DFT results

* Zr2MoC in P63/mmc: PBEsol lowest ω_opt(Γ) (< 0 if imaginary) -68.37 cm-1